Task: estimate the r2SCAN result for Ag2BiMnS4 (space group Pmn21).
Answer: modulus of the Mn atomic spin moment with SO coupling 3.77 Bohr magnetons and net spin moment μ_S from a spin-orbit calculation 3.97 μB per formula unit

Q: What does r2SCAN give for Zr6MnBi2 (space group P-62m)?
A: The modulus of the Mn atomic spin moment with SO coupling is 3.03 Bohr magnetons.

Task: estimate the r²SCAN+rVV10 result for Ba1 Br6 Hg1 U1 (space group P3̄1c).
Answer: modulus of the U atomic spin moment with SO coupling 1.82 Bohr magnetons and net spin moment μ_S from a spin-orbit calculation 1.88 μB per formula unit

Q: What does r²SCAN+rVV10 give for K2Pu2TiS6 (space group C2/m)?
A: The modulus of the Pu atomic spin moment with SO coupling is 4.43 Bohr magnetons, the modulus of the Ti atomic spin moment with SO coupling is 0.28 Bohr magnetons and the net spin moment μ_S from a spin-orbit calculation is 9.69 μB per formula unit.

Task: estimate the r2SCAN result for B1 Eu2 I1 N2 (space group P2₁/m).
Answer: modulus of the Eu atomic spin moment with SO coupling 6.66 Bohr magnetons and net spin moment μ_S from a spin-orbit calculation 13.95 μB per formula unit

Q: What does r2SCAN give for Ge4 Mn6 Sc1 Sn2 (space group P6/mmm)?
A: The modulus of the Mn atomic spin moment with SO coupling is 2.59 Bohr magnetons.

Task: estimate the r²SCAN+rVV10 result for O5 Pu1 Te1 (space group Pbcm).
Answer: modulus of the Pu atomic spin moment with SO coupling 1.50 Bohr magnetons and net spin moment μ_S from a spin-orbit calculation 1.85 μB per formula unit

Task: estimate the r2SCAN result for Fe1 Hf1 In1 Ir1 (space group F4̄3m).
Answer: modulus of the Fe atomic spin moment with SO coupling 2.54 Bohr magnetons

Task: estimate the r2SCAN result for Ag1 Bi1 Cu1 F6 (space group C2/c).
Answer: modulus of the Cu atomic spin moment with SO coupling 0.75 Bohr magnetons

Q: What does r2SCAN give for O7 P2 Pa1 (space group P2₁2₁2₁)?
A: The modulus of the Pa atomic spin moment with SO coupling is 0.75 Bohr magnetons and the net spin moment μ_S from a spin-orbit calculation is 0.94 μB per formula unit.

Task: estimate the r2SCAN result for Fe1 Ir1 Nb14 (space group P4/mmm).
Answer: modulus of the Fe atomic spin moment with SO coupling 2.31 Bohr magnetons and net spin moment μ_S from a spin-orbit calculation 0.77 μB per formula unit

Q: What does r2SCAN give for Lu3CmS6 (space group P21/m)?
A: The magnitude of the Cm spin magnetic moment with spin-orbit coupling is 6.57 Bohr magnetons.